barium indium oxide (BaIn₂O₄) (space group Pnma, No. 62)
functional: r2SCAN
mean surface energy of the equilibrium shape: 1.065 J/m²
share of the equilibrium shape on its main form of face: 32 %
flatness of the equilibrium shape: 1.12
elongation of the equilibrium shape: 1.09
sphericity of the equilibrium shape: 0.94
formation energy of a 5 nm particle: -2.049 eV per atom

barium platinum oxide (BaPt₃O₄) (space group Pm-3n, No. 223)
functional: r2SCAN
mean surface energy of the equilibrium shape: 0.79 J/m²
flatness of the equilibrium shape: 1
elongation of the equilibrium shape: 1
sphericity of the equilibrium shape: 0.96
formation energy of a 5 nm particle: -0.988 eV per atom

Tl₃AsTe₃ (space group P2₁3, No. 198)
functional: r²SCAN+rVV10
mean surface energy of the equilibrium shape: 0.32 J/m²
flatness of the equilibrium shape: 1
elongation of the equilibrium shape: 1
sphericity of the equilibrium shape: 0.95
formation energy of a 5 nm particle: -0.150 eV per atom

intermetallic Sr₄Au₇ (space group R-3m, No. 166)
functional: r²SCAN+rVV10
mean surface energy of the equilibrium shape: 0.79 J/m²
share of the equilibrium shape on its main form of face: 41 %
flatness of the equilibrium shape: 1.32
elongation of the equilibrium shape: 1
sphericity of the equilibrium shape: 0.94
formation energy of a 5 nm particle: -0.560 eV per atom